CoGaGe (cobalt gallium germanide) [No. 129]
functional: r2SCAN
average Bader volume of Co: 11.8 Å^3
average Bader volume of Ga: 13.9 Å^3
average Bader volume of Ge: 16.9 Å^3

Sr2CaMoO6 [Pmmn], electrons
functional: HSE06 + SOC
900 K Seebeck coefficient when doped to 1e+18 carriers per cubic centimeter: -768 uV/K
900 K Seebeck coefficient when doped to 1e+19 carriers per cubic centimeter: -570 uV/K
900 K Seebeck coefficient when doped to 1e+20 carriers per cubic centimeter: -373 uV/K
900 K Seebeck coefficient when doped to 1e+21 carriers per cubic centimeter: -185 uV/K